DFT results

rhombohedral antimony triiodide (space group R-3, No. 148) by r2SCAN+rVV10 -> unit cell volume (hexagonal axes) 987.8 Å³, number of atoms in the cell 24
Ga7AlN5As3 (space group P3m1, No. 156) by SevenNet-0 (machine-learned potential) -> unit cell volume (16 atoms) 252.7 Å³
Ba7Au3 (space group P63mc) by r²SCAN -> unit cell volume (20 atoms) 897.8 Å³
HfZr2Pd4Ge2Si2 (space group Immm) by HSE -> unit cell volume (Z = 2) 360.0 Å³, volume per atom 16.36 Å³